Calculated properties

tetragonal Ta6ZnAu (No. 123)
functional: PET-OMAD-S (machine-learned potential)
second-order elastic constant C44: 76.89 GPa
Poisson's ratio from the Hill-averaged bulk and shear moduli: 0.361

tetragonal Ba5Se4Te (No. 87)
functional: PET-OMat-S (machine-learned potential)
second-order elastic constant C44: 14.15 GPa
Poisson's ratio from the Hill-averaged bulk and shear moduli: 0.255
speed of sound (longitudinal, polycrystalline): 3.502 km/s
polycrystalline shear wave velocity: 2.009 km/s
Debye temperature from elastic constants: 196.2 K

Y4ZnAl3 (P4/mmm)
functional: PET-OMat-S (machine-learned potential)
second-order elastic constant C44: 64.30 GPa
Poisson's ratio from the Hill-averaged bulk and shear moduli: 0.271
speed of sound (longitudinal, polycrystalline): 4.899 km/s
polycrystalline shear wave velocity: 2.746 km/s
Debye temperature from elastic constants: 318.7 K

rhombohedral RbHg4P3 (No. 166)
functional: MACE-MPA-0 (machine-learned potential)
second-order elastic constant C44: 8.88 GPa
Poisson's ratio from the Hill-averaged bulk and shear moduli: 0.328
speed of sound (longitudinal, polycrystalline): 2.591 km/s
polycrystalline shear wave velocity: 1.310 km/s
Debye temperature from elastic constants: 145.4 K

TaPtCuZn (F-43m)
functional: PBEsol
second-order elastic constant C44: 87.68 GPa
ρ0λ averaged over transport directions: 35.62 10⁻¹⁶ Ω m²
Poisson's ratio from the Hill-averaged bulk and shear moduli: 0.438

rhombohedral Ga7AlP2Sb6 (No. 160)
functional: PET-MAD-S 1.6 (machine-learned potential)
second-order elastic constant C44: 30.64 GPa
Poisson's ratio from the Hill-averaged bulk and shear moduli: 0.248
HV (empirical estimate): 4.991 GPa
speed of sound (longitudinal, polycrystalline): 4.410 km/s
polycrystalline shear wave velocity: 2.551 km/s
Debye temperature from elastic constants: 282.0 K

trigonal Ba2CaTe3 (No. 164)
functional: SevenNet-0+D3(BJ) (machine-learned potential)
second-order elastic constant C44: 23.76 GPa
Poisson's ratio from the Hill-averaged bulk and shear moduli: 0.303
speed of sound (longitudinal, polycrystalline): 3.340 km/s
polycrystalline shear wave velocity: 1.777 km/s
Debye temperature from elastic constants: 175.6 K

TiGe2O6 (P-31m)
functional: MACE-MPA-0 (machine-learned potential)
second-order elastic constant C44: 142.3 GPa
Poisson's ratio from the Hill-averaged bulk and shear moduli: 0.255
speed of sound (longitudinal, polycrystalline): 8.280 km/s
polycrystalline shear wave velocity: 4.745 km/s
Debye temperature from elastic constants: 729.8 K

tetragonal ZnCP2 (No. 122)
functional: PET-OMAD-S (machine-learned potential)
second-order elastic constant C44: 11.77 GPa
Γ-point frequency of the computational cell's topmost phonon branch: 1352 cm⁻¹
Poisson's ratio from the Hill-averaged bulk and shear moduli: 0.351
speed of sound (longitudinal, polycrystalline): 4.432 km/s
polycrystalline shear wave velocity: 2.123 km/s
Debye temperature from elastic constants: 248.6 K

rhombohedral Ba2CuAl2 (No. 166)
functional: MACE-MPA-0 (machine-learned potential)
second-order elastic constant C44: 0.69 GPa
Poisson's ratio from the Hill-averaged bulk and shear moduli: 0.276

tetragonal Ba2TaPt4Si3 (No. 115)
functional: PET-OMat-S (machine-learned potential)
second-order elastic constant C44: 44.72 GPa
Poisson's ratio from the Hill-averaged bulk and shear moduli: 0.341
speed of sound (longitudinal, polycrystalline): 3.565 km/s
polycrystalline shear wave velocity: 1.750 km/s
Debye temperature from elastic constants: 213.8 K

V2CSn (R-3m)
functional: SevenNet-0 (machine-learned potential)
second-order elastic constant C44: 47.62 GPa
Poisson's ratio from the Hill-averaged bulk and shear moduli: 0.378
speed of sound (longitudinal, polycrystalline): 5.721 km/s
polycrystalline shear wave velocity: 2.537 km/s
Debye temperature from elastic constants: 359.2 K

trigonal Nb3Mn5Co3Ga (No. 156)
functional: PET-OMat-S (machine-learned potential)
second-order elastic constant C44: 65.46 GPa
Poisson's ratio from the Hill-averaged bulk and shear moduli: 0.319
speed of sound (longitudinal, polycrystalline): 5.801 km/s
polycrystalline shear wave velocity: 2.994 km/s
Debye temperature from elastic constants: 426.7 K

NbVMo2 (Fm-3m)
functional: HSE06
second-order elastic constant C44: 40.84 GPa
Poisson's ratio from the Hill-averaged bulk and shear moduli: 0.373
speed of sound (longitudinal, polycrystalline): 6.024 km/s
polycrystalline shear wave velocity: 2.714 km/s
Debye temperature from elastic constants: 367.5 K

tetragonal CsMg4P2As (No. 123)
functional: PET-MAD-S 1.6 (machine-learned potential)
second-order elastic constant C44: 10.77 GPa
Poisson's ratio from the Hill-averaged bulk and shear moduli: 0.221
speed of sound (longitudinal, polycrystalline): 4.468 km/s
polycrystalline shear wave velocity: 2.674 km/s
Debye temperature from elastic constants: 297.6 K

AuCdAs (P3m1)
functional: PBEsol
second-order elastic constant C44: 12.55 GPa

tetragonal Eu3MgPt4 (No. 123)
functional: PET-OMat-S (machine-learned potential)
second-order elastic constant C44: 32.01 GPa
Poisson's ratio from the Hill-averaged bulk and shear moduli: 0.359
speed of sound (longitudinal, polycrystalline): 3.041 km/s
polycrystalline shear wave velocity: 1.425 km/s
Debye temperature from elastic constants: 172.1 K

HfZr2In (P4/mmm)
functional: PET-OMat-S (machine-learned potential)
second-order elastic constant C44: 66.94 GPa
Poisson's ratio from the Hill-averaged bulk and shear moduli: 0.270
speed of sound (longitudinal, polycrystalline): 4.236 km/s
polycrystalline shear wave velocity: 2.377 km/s
Debye temperature from elastic constants: 280.2 K

trigonal Ta2WMoC4 (No. 156)
functional: PET-OMAD-S (machine-learned potential)
second-order elastic constant C44: 185.0 GPa
Poisson's ratio from the Hill-averaged bulk and shear moduli: 0.253
speed of sound (longitudinal, polycrystalline): 6.519 km/s
polycrystalline shear wave velocity: 3.746 km/s
Debye temperature from elastic constants: 560.4 K

hexagonal Ti3Co2Au3 (No. 189)
functional: MACE-MPA-0 (machine-learned potential)
second-order elastic constant C44: 48.30 GPa
Poisson's ratio from the Hill-averaged bulk and shear moduli: 0.343
speed of sound (longitudinal, polycrystalline): 4.408 km/s
polycrystalline shear wave velocity: 2.156 km/s
Debye temperature from elastic constants: 290.8 K

tetragonal NaTlCl4 (No. 88)
functional: PBEsol
second-order elastic constant C44: 2.83 GPa
Γ-point frequency of the computational cell's topmost phonon branch: 278.0 cm⁻¹
Poisson's ratio from the Hill-averaged bulk and shear moduli: 0.377
speed of sound (longitudinal, polycrystalline): 2.516 km/s
polycrystalline shear wave velocity: 1.119 km/s
Debye temperature from elastic constants: 126.7 K

CaIn (Pm-3m), on the lattice of CaLi
functional: LDA
second-order elastic constant C44: 30.29 GPa
speed of sound (longitudinal, polycrystalline): 3.339 km/s
polycrystalline shear wave velocity: 1.972 km/s
Debye temperature from elastic constants: 212.2 K

hexagonal NbMoC2 (No. 194)
functional: PET-OMat-S (machine-learned potential)
second-order elastic constant C44: 149.1 GPa
Γ-point frequency of the computational cell's topmost phonon branch: 732.4 cm⁻¹
Poisson's ratio from the Hill-averaged bulk and shear moduli: 0.274
speed of sound (longitudinal, polycrystalline): 8.173 km/s
polycrystalline shear wave velocity: 4.561 km/s
Debye temperature from elastic constants: 677.1 K

rhombohedral Sc4RhCo2Hg (No. 166)
functional: PET-OMat-S (machine-learned potential)
second-order elastic constant C44: 41.48 GPa
Poisson's ratio from the Hill-averaged bulk and shear moduli: 0.342
speed of sound (longitudinal, polycrystalline): 4.624 km/s
polycrystalline shear wave velocity: 2.264 km/s
Debye temperature from elastic constants: 292.0 K